Computed values

Task: estimate the HSE06+SOC result for As4HfNi3PdTi2 (Pm).
Answer: Seebeck coefficient along the most conductive principal axis at 300 K without doping -10 μV K⁻¹, Seebeck coefficient along the most conductive principal axis at 600 K without doping 3 μV K⁻¹, Seebeck coefficient along the most conductive principal axis at 900 K without doping 23 μV K⁻¹, thermoelectric power of the undoped crystal along its second-best conducting axis at 300 K -26 μV K⁻¹, thermoelectric power of the undoped crystal along its second-best conducting axis at 600 K -49 μV K⁻¹ and thermoelectric power of the undoped crystal along its second-best conducting axis at 900 K -59 μV K⁻¹

Task: estimate the r2SCAN+SOC result for AsBeGeP (I212121) (remark: The undoped crystal's own electrons and holes change the coefficient by 10 μV/K or more up to 10¹⁸ per cm³ at 900 K, and the second set's often at heavier doping and lower temperature too. Those values hang on the gap, and on giving electrons and holes the same relaxation time. r2SCAN usually makes a gap too narrow. HSE06 gives these bands a gap of 1.32 eV).
Answer: intrinsic thermopower at 600 K 66 μV K⁻¹ and intrinsic thermopower at 900 K 68 μV K⁻¹

Q: What does r2SCAN+SOC give for Au3O6Sc (P-1) (remark: The undoped crystal's own electrons and holes change the coefficient by 10 μV/K or more up to 10¹⁸ per cm³ at 900 K, and the second set's often at heavier doping and lower temperature too. Those values hang on the gap, and on giving electrons and holes the same relaxation time. r2SCAN usually makes a gap too narrow. HSE06 gives these bands a gap of 2.52 eV)?
A: The Seebeck coefficient along the most conductive principal axis at 600 K without doping is -457 μV K⁻¹, the Seebeck coefficient along the most conductive principal axis at 900 K without doping is -349 μV K⁻¹, the thermoelectric power of the undoped crystal along its second-best conducting axis at 600 K is 224 μV K⁻¹, the thermoelectric power of the undoped crystal along its second-best conducting axis at 900 K is 108 μV K⁻¹, the Seebeck coeff. (intrinsic, 3rd most conductive direction, 600 K) is 840 μV K⁻¹ and the Seebeck coeff. (intrinsic, 3rd most conductive direction, 900 K) is 566 μV K⁻¹.

Q: What does r2SCAN+SOC give for Cd2MgTe4Zn (I-4)?
A: The intrinsic thermopower at 900 K is -539 μV K⁻¹.

Q: What does HSE06+SOC give for As4Cd2GeSn (I-4)?
A: The intrinsic thermopower at 300 K is -496 μV K⁻¹, the intrinsic thermopower at 600 K is -261 μV K⁻¹ and the intrinsic thermopower at 900 K is -173 μV K⁻¹.

Q: What does HSE06+SOC give for InSe3Te (P21/m)?
A: The Seebeck coefficient along the most conductive principal axis at 300 K without doping is -1 μV K⁻¹, the Seebeck coefficient along the most conductive principal axis at 600 K without doping is 0 μV K⁻¹, the Seebeck coefficient along the most conductive principal axis at 900 K without doping is 1 μV K⁻¹, the thermoelectric power of the undoped crystal along its second-best conducting axis at 300 K is 4 μV K⁻¹, the thermoelectric power of the undoped crystal along its second-best conducting axis at 600 K is 11 μV K⁻¹ and the thermoelectric power of the undoped crystal along its second-best conducting axis at 900 K is 22 μV K⁻¹.